Calculated properties

r2SCAN predicts that Al4FeNiY2 (Amm2) has a ρλ figure of merit along the worst transport axis of 32.3 ×10⁻¹⁶ Ω m².
r2SCAN gives YPd5Ge (P4/mmm) a 4d-projected local density of states at the Fermi level per eV per yttrium atom of 0.14, a 4d-projected local density of states at the Fermi level per eV per palladium atom of 0.054, a 4s-projected local density of states at the Fermi level per eV per germanium atom of 0.048 and a 4p-projected local density of states at the Fermi level per eV per germanium atom of 0.14.
HSE06 gives MoNb3Ru2 (P4/mmm) a theoretical E_gap of 0.00 eV.
r2SCAN gives AgSSe2Y4 (P2/m) a NN Y–S separation of 2.82 angstrom, a NN Ag–Y separation of 2.87 angstrom and a NN Y–Se separation of 2.88 angstrom.
r2SCAN+U predicts that CoO6PdRh2 (Cmmm) has an ε1 at 633 nm of 7.4 and an ε″(633 nm) of 2.9.
r2SCAN predicts that CoIrTe6 (R-3) has a 3d-projected local density of states at the Fermi level per eV per cobalt atom of 0.40, a 5d-projected local density of states at the Fermi level per eV per iridium atom of 0.31, a 5s-projected local density of states at the Fermi level per eV per tellurium atom of 0.025 and a 5p-projected local density of states at the Fermi level per eV per tellurium atom of 0.34.
r2SCAN gives IrPdSc2 (P4/mmm) an unscreened free-electron (Drude) plasma energy of 5.35 eV, a smallest principal Drude plasma energy ħω_p of 4.50 eV, a lowest plasmon energy of 11.36 eV, a −ε′/ε″ (633 nm) of 0.23, a solar absorptance of an opaque sample of 41 % and a daylight transmission at 10 nm thickness of 39 %.
HSE06 gives RbTlPbO3 (P21/m) a theoretical E_gap of 2.15 eV.